DFT results

YInTe2 in R-3m
functional: DFT (r2SCAN)
formation energy per atom: -1.16 eV per atom

ZrCo$_3$Ge$_2$ in C2/m, no. 12
functional: DFT (r2SCAN)
orbital-resolved DOS at E$_F$ for Zr 4d (eV⁻¹ per Zr atom): 0.50
orbital-resolved DOS at E$_F$ for Co 3d (eV⁻¹ per Co atom): 0.64
orbital-resolved DOS at E$_F$ for Ge 4s (eV⁻¹ per Ge atom): 0.018
orbital-resolved DOS at E$_F$ for Ge 4p (eV⁻¹ per Ge atom): 0.18